- Sr₂BiTaO₆ (space group #225): DFT-r2SCAN lowest zone-centre optic mode frequency (negative when imaginary) -204.7 1/cm
- Ba₂ZnSb₂ (space group #72), H interstitial, under the most favorable growth conditions for the defect: r2SCAN+rVV10 with HSE06 band edges ΔH_f (E_F = E_VBM + E_g/2) 1.27 eV
- La3NbO7 (space group C2221): DFT-r2SCAN theoretical density 6.14 g/cm3
- Ba₂AgN (space group #160): DFT-HSE06 calculated energy gap 0.81 eV